We ran r²SCAN+rVV10 on Cl₄PuSe₂ (space group P1̄) and found that its resistivity–mean free path product along the worst axis is 562 ×10⁻¹⁶ Ω m² and its current spin polarization is -35 %.